Task: estimate the r²SCAN result for half-Heusler ZrRhBi (remark: signs depend on the cell's orientation).
Answer: second-order non-linear optical coefficient d14 -206 pm/V

Task: estimate the r2SCAN+rVV10 result for cubic SrZrO$_{3}$(100) on hexagonal Na$_{3}$P(0001).
Answer: work of separation 1.27 J m-2, minimum atom–atom distance between film and substrate 2.30 Å and interface dipole Δ 0.94 eV

Task: estimate the PET-OMat-S (machine-learned potential) result for B$_{3}$Al$_{2}$As$_{4}$Sb (No. 160).
Answer: min. optical phonon freq. at Γ (imag. as negative) 54.36 cm-1

Task: estimate the HSE06 result for the B$_{\mathrm{Al}}$ defect in β-CoAl (6.25% B doping) (remark: doubtful: the k-mesh, or the interpolation on it, may be too coarse).
Answer: mean density of states in a window of roughly ±0.4 eV centred on E$_{F}$ 0.267 states/eV per atom

Task: estimate the r2SCAN+rVV10 result for Rb$_{2}$CuBr$_{3}$ (No. 62).
Answer: 4p orbital population per Rb atom (occupied states) 6.0, Rb 4p-band center vs. VBM (occupied states) -10.83 eV, 3d orbital population per Cu atom (occupied states) 9.9, Cu 3d-band center vs. VBM (occupied states) -0.62 eV, 4p orbital population per Br atom (occupied states) 5.7 and Br 4p-band center vs. VBM (occupied states) -3.07 eV

Q: What does HSE06 give for the Y$_{\mathrm{i}}$ defect in rhombohedral YOF (No. 166)?
A: The (3+/2+) charge transition level above the VBM is 4.30 eV, the (3+/2+) charge transition level below the CBM is 2.34 eV, the (0/1-) charge transition level above the VBM is 6.06 eV and the (0/1-) charge transition level below the CBM is 0.58 eV.

Task: estimate the r2SCAN+rVV10 result for glassy TiO$_{2}$-La$_{2}$O$_{3}$-Al$_{2}$O$_{3}$ (24.3 mol% La$_{2}$O$_{3}$ and 18.6 mol% Al$_{2}$O$_{3}$, balance TiO$_{2}$) (remark: a learned potential made the glass; this method failed its lab check; its conductivities tend to be low).
Answer: κ$_{AF}$ at 100 K 0.427 W m-1 K-1, κ$_{AF}$ at 150 K 0.604 W m-1 K-1, κ$_{AF}$ at 200 K 0.735 W m-1 K-1, κ$_{AF}$ at 250 K 0.830 W m-1 K-1, κ$_{AF}$ at 400 K 0.984 W m-1 K-1 and κ$_{AF}$ at 500 K 1.03 W m-1 K-1

Q: What does r2SCAN+rVV10 give for LaSb3S6 (P21/m)?
A: The magnetic moment is 0.00 μB/atom.

Task: estimate the HSE06 with spin–orbit coupling result for electrons in Cd2Sn2As3P (C2).
Answer: 300 K Seebeck coefficient when doped to 1e+18 carriers per cubic centimeter -122 μV/K and 300 K Seebeck coefficient when doped to 1e+19 carriers per cubic centimeter -39 μV/K

Q: What does r²SCAN give for BaZnW2Te6 (P-1)?
A: The atomic volume is 32.1 Å3/atom.

Task: estimate the r²SCAN result for Ag$_{2}$Au$_{3}$Zn$_{3}$ (No. 99).
Answer: magnetic moment 0.00 μB/atom

Task: estimate the MACE-MPA-0 (machine-learned potential) result for LaScAs (No. 129).
Answer: ΔE$_{f}$ -1.04 eV per atom

Q: What does r²SCAN give for a V$_{3}$Tc$_{3}$MnRu(10-11) slab (No. 166)?
A: The surface energy γ is 2.96 J m-2.

Task: estimate the r²SCAN result for LiAgBi2S4 (P2/m).
Answer: effective mass of electrons along the crystallographic b axis 0.19 m₀, m$_{e}$*[001] 0.20 m₀ and electron effective mass perpendicular to the bc plane 1.6 m₀

Task: estimate the HSE06 result for ZrSnS$_{4}$ (No. 12).
Answer: calculated min. direct gap 1.39 eV, calculated energy gap including spin-orbit interaction 0.84 eV and calculated min. direct gap (incl. SOC) 1.38 eV

Task: estimate the HSE12s result for HfTaCoNi (No. 38).
Answer: atomic volume 14.9 Å3/atom

Task: estimate the LDA result for RbZnBi (P4/nmm).
Answer: ΔE$_{f}$ -0.24 eV per atom

Task: estimate the r2SCAN+rVV10 result for tetradymite-type Bi$_{2}$Te$_{2}$Se (No. 166).
Answer: mean coefficient of linear thermal expansion at 100 K 11.9 10⁻⁶/K, mean coefficient of linear thermal expansion at 200 K 13.1 10⁻⁶/K, mean coefficient of linear thermal expansion at 300 K 13.3 10⁻⁶/K, mean coefficient of linear thermal expansion at 400 K 13.4 10⁻⁶/K, mean coefficient of linear thermal expansion at 500 K 13.4 10⁻⁶/K and mean coefficient of linear thermal expansion at 700 K 13.5 10⁻⁶/K

Task: estimate the r²SCAN result for Pt$_{2}$Ni$_{4}$Al$_{3}$Ge$_{3}$ (No. 139).
Answer: min. optical phonon freq. at Γ (imag. as negative) -63.94 cm-1

Task: estimate the r²SCAN result for La4Ir3Pd (Pmm2).
Answer: density of states at the Fermi energy including spin-orbit interaction 0.38 per eV per atom

Q: What does r2SCAN with spin–orbit coupling give for ordered SrZr$_{0.2}$Ti$_{0.8}$O$_{3}$ (No. 65)?
A: The SOC-induced valence-band spin splitting is 0.00 meV, the coefficient α of the SOC-induced valence-band spin splitting is 0.00 eV Å, the SOC-induced conduction-band spin splitting is 0.00 meV and the CB spin-splitting coefficient α is 0.00 eV Å.

Q: What does r²SCAN give for BaNiSn$_{2}$ (No. 65)?
A: The 5p orbital population per Ba atom (occupied states) is 6.0, the Ba 5p-band center vs. E$_{F}$ (occupied states) is -13.43 eV, the 3d orbital population per Ni atom (occupied states) is 9.0, the Ni 3d-band center vs. E$_{F}$ (occupied states) is -1.76 eV, the 5s orbital population per Sn atom (occupied states) is 1.6 and the Sn 5s-band center vs. E$_{F}$ (occupied states) is -7.36 eV.

Task: estimate the r²SCAN result for Hf$_{4}$TiN$_{4}$ (No. 87).
Answer: atomic volume 12.4 Å3/atom

Q: What does r²SCAN give for Ni4AuAl5 (P4/mmm)?
A: The density of states at the Fermi energy including spin-orbit interaction is 0.34 per eV per atom.